Computed values

We ran DFT-r2SCAN on Ag3 La2 Ni1 (Pmm2, No. 25) and found that its per-atom electron population of the occupied La(5d) states is 2.3, its centroid of the occupied La 5d PDOS (EF = 0) is -2.09 eV, its per-atom electron population of the occupied La(4f) states is 0.2, its centroid of the occupied La 4f PDOS (EF = 0) is -1.80 eV, its per-atom electron population of the occupied Ni(3d) states is 8.9 and its centroid of the occupied Ni 3d PDOS (EF = 0) is -1.42 eV.
We ran DFT-r2SCAN on Au2 Ge1 In1 (R-3m, No. 166) and found that its per-atom electron population of the occupied Ge(4s) states is 1.7, its centroid of the occupied Ge 4s PDOS (EF = 0) is -8.24 eV, its per-atom electron population of the occupied Ge(4p) states is 2.6 and its centroid of the occupied Ge 4p PDOS (EF = 0) is -3.80 eV.